Calculated properties

Calculations on ZrBaGe₂O₇ (C2, #5) with DFT (r2SCAN) (remark: signs depend on the cell's orientation) yield a r43 (electronic contribution) of -0.32 pm/V, a r32 (electronic contribution) of -0.34 pm/V, a r41 (electronic contribution) of 0.37 pm/V, a r12 (electronic contribution) of 0.02 pm/V, a r52 (electronic contribution) of 0.37 pm/V and a r22 (electronic contribution) of 0.40 pm/V.